Simulation summary

Crystal & Space group & Method & Energy above hull [meV/atom] & Cohesive energy [eV/atom] & States at Fermi level [per eV per atom] & Unenhanced Sommerfeld coefficient [mJ/(mol K²)] & Density [g/cm³] \\
\hline
FeNiB & Ima2, orthorhombic & DFT-r2SCAN & 51 & 5.38 & 0.47 & 3.33 & 7.80 \\